Compound & Symmetry & System & Theory & Result \\
\hline
tetragonal Ba₂CuAmO₆ (barium copper americium oxide) & I4/m, no. 87 & - & r2SCAN+U & maximum spin moment within an atomic sphere 3.28 μB \\
rhombohedral In₄AlAs₃Sb₂ & R3m, no. 160 & +1.5% biaxial strain in the (0001) plane & r2SCAN & lowest zone-center optical phonon frequency (negative if imaginary) 29.33 cm-1 \\
rhombohedral Ba₂LuBiO₆ (barium lutetium bismuth oxide) & R3̄, no. 148 & (101̄4) surface plane & r2SCAN & surface energy per unit area 1.21 J m-2 \\
PtAu3B4 & C222 & - & PBEsol & DOS near E_F (about ±0.4 eV) 0.268 states/eV per atom \\
rhombohedral Hf₂ZnAl₃ intermetallic & R3̄m, no. 166 & - & r2SCAN & zz component of the Hf electric-field-gradient tensor in its principal axis system -3.29 ×10²¹ V/m²; quadrupole asymmetry parameter for hafnium 0.00; absolute value of eQV_zz/h at the hafnium nucleus 268 MHz; highest pure quadrupole resonance frequency of hafnium 57.5 MHz; zz component of the Zn electric-field-gradient tensor in its principal axis system 1.80 ×10²¹ V/m²; quadrupole asymmetry parameter for zinc 0.00 \\
monoclinic Hf₂NiP (hafnium nickel phosphide) & P2₁/m, no. 11 & - & r2SCAN & K_0 176 GPa \\
UMn4Al8 & I4/mmm & - & r2SCAN & plasma frequency ω_p 3.54 eV; √⟨v_F²⟩ 4.23 ×10⁵ m/s; electrical resistivity times electron MFP 18.8 ×10⁻¹⁶ Ω m²; lowest plasma frequency ω_p 3.19 eV; largest principal plasma frequency 3.70 eV; ρ × λ (best axis) 18.2 ×10⁻¹⁶ Ω m² \\
bixbyite In₂O₃ & Ia3̄, no. 206 & point defect Oᵢ & PBE0 & metastable (-/2-) double acceptor level above the valence band 2.41 eV \\